DFT results

Compound  Symmetry  Method  Volume [Å³ per atom]
Rb3K4AgBr8  C2/m  r2SCAN+rVV10  35.2